DFT results

- Y3ZnIn2 in P4/mmm: r2SCAN total magnetic moment 0.00 μB per formula unit
- LiBaP in P4/nmm: HSE06 magnetic moment 0.00 μB/formula unit
- silver(II) hexafluoroantimonate in P-1: r²SCAN+rVV10 (remark: the magnetic order is undecided) net magnetic moment 0.00 μB/formula unit
- NaLi2CrO4 in I-42m: PBEsol (remark: other calculations of this phase find no net moment) total magnetic moment 1.00 μB per formula unit
- La2Sc3Ni5 in P6_3/mmc: r2SCAN magnetic moment 0.22 μB/formula unit
- YZn2 in Fd-3m: r2SCAN total spin moment 0.00 μB per formula unit
- TlV3O8 in P2/c: r²SCAN+rVV10 magnetic moment 0.00 μB/formula unit
- AgInSeS in I212121: r2SCAN net moment per formula unit 0.00 μB
- PbNb2S2 in P-3m1: PBE total magnetic moment per formula unit 0.00 μB
- BaZn2As2 in P-3m1: r²SCAN+rVV10 magnetic moment 0.00 μB/formula unit
- LaScSiO5 in C2/c: r2SCAN magnetic moment per formula unit 0.00 μB
- iron orthogermanate in Fd-3m: PBE (remark: other calculations of this phase find no net moment) magnetic moment 8.00 μB/formula unit
- Co3Ag2Ni in C2/m: LDA (remark: another spin order may be lower) net magnetisation 5.58 μB per formula unit
- Tl12Ti5O16 in I23: r2SCAN net magnetisation 0.00 μB per formula unit
- La2Mn2O3Se2 in I4/mmm: LDA net moment 0.00 μB/formula unit
- Hf5NiSb2 in I4/mcm: r2SCAN net magnetisation 1.54 μB per formula unit
- MgAgAs-type HoPdSb: r2SCAN (remark: 4f moments left out) net moment per formula unit 0.00 μB
- NbMo6Cr in Amm2: r2SCAN total spin moment per formula unit 0.69 μB
- 1T-titanium disulfide in P-3m1: rev-vdW-DF2 magnetic moment 0.00 μB/formula unit
- CaSeO3 in Pnma: r2SCAN total spin moment 0.00 μB per formula unit
- Mn3F7 in Cc: r²SCAN+U total spin moment 0.00 μB per formula unit
- Fe4Al in R-3m: r2SCAN magnetic moment 9.76 μB/formula unit
- ferroelectric lithium tantalate: HSE06 net moment per formula unit 0.00 μB
- Li4Mn3O8 in R-3m: r²SCAN+U (remark: the magnetic order is undecided) net moment per formula unit 9.0 μB